Calculated properties

1. NaBiB2O5 (C2, monoclinic): DFT (r2SCAN) volume 13.4 Å³/atom
2. HgCd3Se4 (P-43m, cubic): r²SCAN+rVV10 volume 28.5 Å³/atom